DFT results

Ca2MgY (#99) by DFT (PBEsol) → ρ(300 K) 90.7 uOhm cm
Ti3Ir2ZnGaAl2 (#38) by DFT (PBEsol) → ρ(300 K) 90.2 uOhm cm
LaCuIn (#189) by DFT (r2SCAN) → ρ(300 K) 75.0 uOhm cm
Ca2AuNi2 (#71), in the unit cell of Ca2RhNi2 by DFT (r2SCAN) → ρ(300 K) 17.0 uOhm cm